{"compound": "ZnCoTi4", "space_group": "P4/mmm, #123", "method": "r2SCAN", "ρλ along the worst axis [×10⁻¹⁶ Ω m²]": 86.6}
{"compound": "RuTiYSi2", "space_group": "I-4m2, #119", "method": "r2SCAN", "ρλ along the worst axis [×10⁻¹⁶ Ω m²]": 39.9}
{"compound": "SrMnRuAs2", "space_group": "I-4m2", "method": "r2SCAN", "ρλ along the worst axis [×10⁻¹⁶ Ω m²]": 41.5}
{"compound": "Zn3Y3Si", "space_group": "Imm2, #44", "method": "r2SCAN", "ρλ along the worst axis [×10⁻¹⁶ Ω m²]": 47.3, "degree of transport spin polarisation [%]": 6}
{"compound": "In2Au5Ge", "space_group": "P1, #1", "method": "r2SCAN", "ρλ along the worst axis [×10⁻¹⁶ Ω m²]": 17.1}
{"compound": "Bi2Pd15Sr2", "space_group": "R-3m, #166", "method": "r2SCAN", "ρλ along the worst axis [×10⁻¹⁶ Ω m²]": 24.1}
{"compound": "SrZrPt2", "space_group": "P4/mmm", "method": "r2SCAN", "ρλ along the worst axis [×10⁻¹⁶ Ω m²]": 18.4}
{"compound": "Ni3Ca2Sr2C5", "space_group": "C2/m, #12", "method": "r2SCAN", "ρλ along the worst axis [×10⁻¹⁶ Ω m²]": 250}
{"compound": "CuPt3Ba2Si4", "space_group": "P-4m2, #115", "method": "r2SCAN", "ρλ along the worst axis [×10⁻¹⁶ Ω m²]": 33.0}
{"compound": "Zn8AuCu4", "space_group": "I4/mmm, #139", "method": "r2SCAN", "ρλ along the worst axis [×10⁻¹⁶ Ω m²]": 16.5}
{"compound": "Pt3Si2", "space_group": "Cmcm, #63", "method": "r2SCAN", "ρλ along the worst axis [×10⁻¹⁶ Ω m²]": 20.2}
{"compound": "ZnCu2Ta", "space_group": "P4/mmm, #123", "method": "r2SCAN", "ρλ along the worst axis [×10⁻¹⁶ Ω m²]": 9.50}